r²SCAN + SOC run on Ti6NbCo5 (space group Immm) finished: spin magnetisation = 0.18 T
r²SCAN + SOC run on Ti3Fe2Rh (space group P4/mmm) finished: spin magnetisation = 0.12 T
r²SCAN + SOC run on MnTiO4 (space group I-4m2) finished: spin magnetisation = 0.53 T
r²SCAN + SOC run on ScVO3 (space group R-3) finished: spin magnetisation = 0.43 T
r²SCAN + SOC run on NiPt2 (space group Cmcm) finished: spin magnetisation = 0.43 T
r²SCAN + SOC run on Cs2VBr5 (space group I4mm) finished: spin magnetisation = 0.08 T
r²SCAN + SOC run on Hf3Fe2In (space group P4/mmm) finished: spin magnetisation = 0.17 T
r²SCAN + SOC run on NbCr3Ga2C2 (space group P3m1) finished: spin magnetisation = 0.17 T